Simulation summary

Crystal	Symmetry	Theory	Volume of the conventional unit cell (Z = 2) [Å³]	Volume per atom [Å³]
titanium oxide (TiO$_2$)	P4$_2$/nmc	Buckingham (force field)	57.42	9.569